Simulation summary

| compound | space group | theory | unit-cell volume (Z = 4) [Å³] |
|---|---|---|---|
| cubic ZrO2 | Fm-3m | MACE-MPA-0 (machine-learned potential) | 137.2 |